First-principles data

Compound, Symmetry, Functional, Result
orthorhombic Ge2TeSe, #26, r2SCAN+D4, "barrier to sliding 4.00 meV/Å²; barrier to sliding, at the harder gap if there are two 4.00 meV/Å²"
monoclinic Pd5Te8Se2, #8, r2SCAN+rVV10, "barrier to sliding 14.40 meV/Å²; barrier to sliding, at the harder gap if there are two 14.40 meV/Å²"
orthorhombic vanadium(III) oxychloride (VOCl), #59, r2SCAN, "barrier to sliding 1.49 meV/Å²; barrier to sliding, at the harder gap if there are two 1.49 meV/Å²"
rhombohedral ScSn6Te8, #148, r2SCAN+rVV10, "barrier to sliding 7.81 meV/Å²; barrier to sliding, at the harder gap if there are two 7.81 meV/Å²"
monoclinic PbSnSe2, #8, vdW-DF3-opt2, barrier to sliding 1.92 meV/Å²
trigonal InSiS3, #162, r2SCAN+rVV10, "barrier to sliding 1.21 meV/Å²; barrier to sliding, at the harder gap if there are two 1.21 meV/Å²"